First-principles data

## B2 NiZn
r2SCAN meta-GGA results
3d-projected electron count per Ni site in the occupied bands: 9.1
mean energy of the filled nickel 3d states measured from the Fermi level: -1.91 eV
3d-projected electron count per Zn site in the occupied bands: 10
mean energy of the filled zinc 3d states measured from the Fermi level: -7.48 eV

## Ni3Pt (Cmcm, No. 63)
r2SCAN meta-GGA results
3d-projected electron count per Ni site in the occupied bands: 8.8
mean energy of the filled nickel 3d states measured from the Fermi level: -2.14 eV
5d-projected electron count per Pt site in the occupied bands: 9.0
mean energy of the filled platinum 5d states measured from the Fermi level: -4.17 eV

## AsCaMg2N (P4/mmm, No. 123)
r2SCAN meta-GGA results
4s-projected electron count per As site in the occupied bands: 1.8
centroid of the occupied As 4s PDOS (E_VBM = 0): -10.09 eV
4p-projected electron count per As site in the occupied bands: 4.9
centroid of the occupied As 4p PDOS (E_VBM = 0): -1.91 eV
2p-projected electron count per N site in the occupied bands: 5.0
centroid of the occupied N 2p PDOS (E_VBM = 0): -2.75 eV

## GeO5RbU (C2/c, No. 15)
r2SCAN+U results
4s-projected electron count per Ge site in the occupied bands: 0.6
centroid of the occupied Ge 4s PDOS (E_VBM = 0): -7.67 eV
4p-projected electron count per Ge site in the occupied bands: 0.9
centroid of the occupied Ge 4p PDOS (E_VBM = 0): -4.39 eV
2p-projected electron count per O site in the occupied bands: 4.8
centroid of the occupied O 2p PDOS (E_VBM = 0): -2.70 eV

## NiPuS3Sr (Cmcm, No. 63)
r2SCAN meta-GGA results
3d-projected electron count per Ni site in the occupied bands: 8.8
mean energy of the filled nickel 3d states measured from the Fermi level: -1.74 eV
6d-projected electron count per Pu site in the occupied bands: 2.4
5f-projected electron count per Pu site in the occupied bands: 5.3
mean energy of the filled plutonium 5f states measured from the Fermi level: -1.42 eV
3p-projected electron count per S site in the occupied bands: 4.8

## O6PaScV (C2, No. 5)
r2SCAN meta-GGA results
3d-projected electron count per V site in the occupied bands: 2.9
centroid of the occupied V 3d PDOS (E_VBM = 0): -3.79 eV
2p-projected electron count per O site in the occupied bands: 4.8
centroid of the occupied O 2p PDOS (E_VBM = 0): -3.80 eV

## NiPSe4 (C2/m, No. 12)
r2SCAN+rVV10 results
3d-projected electron count per Ni site in the occupied bands: 8.6
mean energy of the filled nickel 3d states measured from the Fermi level: -2.98 eV
3p-projected electron count per P site in the occupied bands: 3.0
4p-projected electron count per Se site in the occupied bands: 4.3
mean energy of the filled selenium 4p states measured from the Fermi level: -3.57 eV

## C14H28N4O18S2V2 (P-1, No. 2)
r2SCAN+rVV10 results
2p-projected electron count per N site in the occupied bands: 3.3
centroid of the occupied N 2p PDOS (E_VBM = 0): -7.84 eV
1s-projected electron count per H site in the occupied bands: 0.6
centroid of the occupied H 1s PDOS (E_VBM = 0): -6.44 eV
3d-projected electron count per V site in the occupied bands: 3.1
centroid of the occupied V 3d PDOS (E_VBM = 0): -3.09 eV

## Fe6NiGe6 (Immm)
r2SCAN meta-GGA results
3d-projected electron count per Fe site in the occupied bands: 6.8
mean energy of the filled iron 3d states measured from the Fermi level: -2.94 eV
3d-projected electron count per Ni site in the occupied bands: 9.0
mean energy of the filled nickel 3d states measured from the Fermi level: -1.50 eV
4s-projected electron count per Ge site in the occupied bands: 1.5
mean energy of the filled germanium 4s states measured from the Fermi level: -9.34 eV

## BN2Ti4 (Cmcm, No. 63)
r2SCAN meta-GGA results
3d-projected electron count per Ti site in the occupied bands: 2.7
mean energy of the filled titanium 3d states measured from the Fermi level: -2.55 eV
2p-projected electron count per B site in the occupied bands: 2.7
mean energy of the filled boron 2p states measured from the Fermi level: -2.43 eV
2p-projected electron count per N site in the occupied bands: 4.1
mean energy of the filled nitrogen 2p states measured from the Fermi level: -5.26 eV

## Ba7CaIr2O12 (R32, No. 155)
r2SCAN meta-GGA results
5p-projected electron count per Ba site in the occupied bands: 5.8
centroid of the occupied Ba 5p PDOS (E_VBM = 0): -12.27 eV
5d-projected electron count per Ir site in the occupied bands: 6.7
centroid of the occupied Ir 5d PDOS (E_VBM = 0): -3.41 eV
2p-projected electron count per O site in the occupied bands: 5.1
centroid of the occupied O 2p PDOS (E_VBM = 0): -3.15 eV

## GaRh2Zn (P4/mmm, No. 123)
r2SCAN meta-GGA results
4d-projected electron count per Rh site in the occupied bands: 8.6
mean energy of the filled rhodium 4d states measured from the Fermi level: -2.38 eV
3d-projected electron count per Zn site in the occupied bands: 10
mean energy of the filled zinc 3d states measured from the Fermi level: -7.00 eV
4s-projected electron count per Ga site in the occupied bands: 1.1
mean energy of the filled gallium 4s states measured from the Fermi level: -7.47 eV

## SbSe2Y3 (Immm, No. 71)
r2SCAN+rVV10 results
4d-projected electron count per Y site in the occupied bands: 2.1
5s-projected electron count per Sb site in the occupied bands: 1.5
mean energy of the filled antimony 5s states measured from the Fermi level: -10.26 eV
5p-projected electron count per Sb site in the occupied bands: 3.9
mean energy of the filled antimony 5p states measured from the Fermi level: -3.23 eV
4p-projected electron count per Se site in the occupied bands: 4.6

## Ba2PuNbO6 (C2/m)
r2SCAN+U results
5p-projected electron count per Ba site in the occupied bands: 5.9
centroid of the occupied Ba 5p PDOS (E_VBM = 0): -13.07 eV
6d-projected electron count per Pu site in the occupied bands: 1.2
centroid of the occupied Pu 6d PDOS (E_VBM = 0): -4.52 eV
5f-projected electron count per Pu site in the occupied bands: 5.3
centroid of the occupied Pu 5f PDOS (E_VBM = 0): -0.48 eV

## AgNbS3 (P-1, No. 2)
r2SCAN+rVV10 results
4d-projected electron count per Ag site in the occupied bands: 9.8
centroid of the occupied Ag 4d PDOS (E_VBM = 0): -3.94 eV
4d-projected electron count per Nb site in the occupied bands: 3.9
3p-projected electron count per S site in the occupied bands: 4.5
centroid of the occupied S 3p PDOS (E_VBM = 0): -3.28 eV

## Co2NiTi5Zr2 (P4/mbm, No. 127)
r2SCAN meta-GGA results
4d-projected electron count per Zr site in the occupied bands: 3.2
mean energy of the filled zirconium 4d states measured from the Fermi level: -1.63 eV
3d-projected electron count per Ti site in the occupied bands: 2.9
mean energy of the filled titanium 3d states measured from the Fermi level: -1.76 eV
3d-projected electron count per Co site in the occupied bands: 7.9
mean energy of the filled cobalt 3d states measured from the Fermi level: -2.36 eV